calcium iron nitride (Ca3FeN3) [Cmcm, orthorhombic], (001) slab, thickness t = 9.9 Å by PET-OMat-S (machine-learned potential) -> surface energy 0.69 J/m²
iron germanide (Fe2Ge) [P-62m, hexagonal], (10-10) slab, thickness t = 22.8 Å by PET-OMat-S (machine-learned potential) -> surface energy 1.60 J/m²
aluminum tungsten oxide (Al2WO6) [P-31m, trigonal], (10-10) slab, top layer AlO2, then WO2 by r²SCAN -> surface energy 1.78 J/m²
strontium nickel copper silicide (Sr2NiCu3Si2) [P3m1, trigonal], (11-20) slab, thickness t = 8.1 Å by r²SCAN -> surface energy 1.11 J/m²
MnPt [P4/mmm], (101) surface by r²SCAN -> surface energy 1.76 J/m²
(0001) MgAs2Cl2 surface [P-3m1, trigonal] by r2SCAN+rVV10 -> surface energy 0.11 J/m²
(221) intermetallic Mg2Ni2Ga surface [C2/c, monoclinic], NM calculation by r²SCAN -> surface energy 1.44 J/m²
lanthanum palladium oxide (La2Pd2O5) [P42/m, tetragonal], (201) slab by r²SCAN -> surface energy 1.20 J/m²
NaNb3O8 [Ibam], (101) surface, ending in half a plane of O over O by r²SCAN -> surface energy 1.03 J/m²
TiFeIrGa [F-43m], (110) surface, 10.5 Å film by LDA (remark: doubtful: it includes the strain energy of another functional's geometry) -> surface energy 2.90 J/m²
beryllium palladium tungsten oxide (BePdW2O8) [P42/m, tetragonal], (101) slab by r²SCAN (remark: may be polar) -> surface energy 0.56 J/m²
(100) Cu3AsS4 surface [P-43m, cubic], top layer a half-occupied layer of Cu, then 2 S by r²SCAN -> surface energy 0.47 J/m²
(0001) θ-dinickel silicide surface, NM calculation by r²SCAN -> surface energy 1.93 J/m²
rubidium scandium mercury bromide (RbScHgBr6) [P312, trigonal], (11-20) slab, thickness t = 7.1 Å by r²SCAN -> surface energy 0.09 J/m²
lithium silver chloride (LiAg3Cl4) [I-42m, tetragonal], (100) slab, thickness t = 5.8 Å by WC (remark: doubtful: it includes the strain energy of another functional's geometry) -> surface energy 0.34 J/m²
(100) intermetallic WCo2Pt surface [I-4m2, tetragonal], thickness t = 9.1 Å by LDA (remark: doubtful: it includes the strain energy of another functional's geometry) -> surface energy 3.54 J/m²
YCu2As2 [P-3m1], (11-20) surface, 6.0 Å film by LDA (remark: doubtful: it includes the strain energy of another functional's geometry) -> surface energy 1.27 J/m²
(211) intermetallic NbBe4 surface [I4/mmm, tetragonal] by r²SCAN -> surface energy 3.05 J/m²
gold tin antimonide (AuSn2Sb) [R-3m, rhombohedral], (11-20) slab, thickness t = 6.3 Å by LDA (remark: doubtful: it includes the strain energy of another functional's geometry) -> surface energy 0.78 J/m²
(11-20) intermetallic BaMgAuZn surface [R3m, rhombohedral], thickness t = 7.0 Å by r2SCAN+SOC -> surface energy 0.70 J/m²
rhodium zinc silicide (Rh4ZnSi2) [C2/m, monoclinic], (401) slab by r²SCAN -> surface energy 1.66 J/m²
Ti2Ta2NbC5 [C2/m], (301) surface by r²SCAN -> surface energy 1.75 J/m²
(11-20) intermetallic Zr5CuBi3 surface [P63/mcm, hexagonal], top layer Bi, then Zr, 2 Bi, 2 Zr and Zr4Cu2 by r²SCAN -> surface energy 1.21 J/m²
(10-11) SrPtSb-type BaPtAs surface by r²SCAN -> surface energy 0.64 J/m²
Zn2SbN3 [Imm2], (011) surface by r2SCAN+rVV10 -> surface energy 1.59 J/m²
gadolinium titanate (Gd2Ti2O7) [Fd-3m, cubic], (111) slab by r²SCAN (remark: may be polar) -> surface energy 1.38 J/m²
scandium selenide (ScSe2) [C2/m, monoclinic], (001) slab, top layer Se, then ScSe by r²SCAN -> surface energy 0.39 J/m²
(120) CuBS2 surface [Pmc21, orthorhombic] by r²SCAN -> surface energy 0.32 J/m²
LiBeBi [P63mc], (0001) surface by r2SCAN+rVV10 -> surface energy 0.60 J/m²
(100) Sc3Se2S2 surface [C2/m, monoclinic], top layer a half-occupied layer of Sc, then SeS by r²SCAN -> surface energy 0.86 J/m²
BiTaO4 [Pnna], (101) surface by r²SCAN -> surface energy 0.84 J/m²
tungstic oxide (WO3) [P6, hexagonal], (12-30) slab by r²SCAN (remark: may be polar) -> surface energy 0.96 J/m²